First-principles data

Compound; Symmetry; Case; Functional; Result
C40 titanium disilicide (TiSi2); -; (11-20) facet, 3.9 Å film; PBEsol+DMFT; electronic specific heat coefficient Cel/T 5.217 mJ/(mol K²)
BaLa₂SnTe₂; P-3m1; -; r2SCAN, harmonic; "ω_upper/ω_lower of the lowest phonon gap (r2SCAN, 1 if none) 1; phonon zero-point energy computed with the r2SCAN functional 16.9 meV/atom; r2SCAN vibrational entropy at 298 K 280.8 J/(mol K)"
VCo₂Ga₃; P4/mmm; -; r²SCAN; "E_hull 76 meV/atom; cohesive energy 3.97 eV/atom; DOS at EF 0.32 per eV per atom; unrenormalized Sommerfeld coefficient γ0 4.50 mJ/(mol K²); D_calc 8.29 g/cm3"
Zr2TiAl; Fm-3m; (110) surface, 9.5 Å film; PBEsol+DMFT; electronic specific heat coefficient Cel/T 32.864 mJ/(mol K²)
MgTiRh₄Zn₂; P4/mmm; -; r²SCAN; "E_hull 0.0 meV/atom; cohesive energy 4.57 eV/atom; DOS at EF 0.36 per eV per atom; unrenormalized Sommerfeld coefficient γ0 6.72 mJ/(mol K²); D_calc 9.21 g/cm3"
CaMgIn₂; Pnma; -; r²SCAN; "E_hull 27 meV/atom; cohesive energy 2.57 eV/atom; DOS at EF 0.37 per eV per atom; unrenormalized Sommerfeld coefficient γ0 3.44 mJ/(mol K²); D_calc 4.70 g/cm3"
Ca₃Ni₂Zn₂As₄; P-3m1; -; r²SCAN; "E_hull 45 meV/atom; cohesive energy 3.58 eV/atom; DOS at EF 0.37 per eV per atom; unrenormalized Sommerfeld coefficient γ0 9.7 mJ/(mol K²); D_calc 5.07 g/cm3"
rhombohedral perovskite LaCuO₃; -; -1.5% biaxial strain in the (10-10) plane; PBEsol+DMFT; electronic specific heat coefficient Cel/T 3.550 mJ/(mol K²)
silver ferrite (AgFeO2); C2/c; -; r2SCAN+U; "heat capacity at 50 K and constant volume 17.2 J/(mol K); heat capacity at 100 K and constant volume 38.4 J/(mol K); heat capacity at 200 K and constant volume 68.0 J/(mol K); heat capacity at 298 K and constant volume 82.0 J/(mol K); heat capacity at 600 K and constant volume 94.8 J/(mol K); heat capacity at 1000 K and constant volume 98.0 J/(mol K)"
Dy₄MgRh; F-43m; -; r²SCAN; "E_hull 0.0 meV/atom; DOS at EF 0.88 per eV per atom; unrenormalized Sommerfeld coefficient γ0 12.36 mJ/(mol K²); D_calc 8.10 g/cm3"
Ni₃As₂Te₂; C2/m; -; PBEsol+DMFT; electronic specific heat coefficient Cel/T 9.856 mJ/(mol K²)
Y5CuBi3; P-62m; -; r2SCAN+rVV10; "E_hull 38 meV/atom; cohesive energy 4.51 eV/atom; DOS at EF 0.71 per eV per atom; unrenormalized Sommerfeld coefficient γ0 15.12 mJ/(mol K²); D_calc 7.92 g/cm3; spin-orbit-corrected formation energy per atom -0.763 eV/atom"
Rb2CuBr2Cl2; Cmce; -; r2SCAN+rVV10; "vibrational contribution to the entropy at 50 K 58.1 J/(mol K); vibrational contribution to the entropy at 100 K 137.9 J/(mol K); vibrational contribution to the entropy at 200 K 243.6 J/(mol K); vibrational contribution to the entropy at 298 K 310.1 J/(mol K); vibrational contribution to the entropy at 600 K 429.8 J/(mol K); vibrational contribution to the entropy at 1000 K 518.7 J/(mol K)"
Y₆CuAu₅; Cmmm; -; r²SCAN; "E_hull 37 meV/atom; cohesive energy 4.61 eV/atom; DOS at EF 0.57 per eV per atom; unrenormalized Sommerfeld coefficient γ0 16.2 mJ/(mol K²); D_calc 9.64 g/cm3; spin-orbit-corrected formation energy per atom -0.828 eV/atom"
Ni₃S; C2/m; -; PBEsol+DMFT; electronic specific heat coefficient Cel/T 15.208 mJ/(mol K²)
Al5Se8; F-43m; -; r2SCAN+rVV10, harmonic; "ω_upper/ω_lower of the lowest phonon gap (r2SCAN, 1 if none) 1.06; phonon zero-point energy computed with the r2SCAN functional 34.6 meV/atom; r2SCAN vibrational entropy at 298 K 413 J/(mol K)"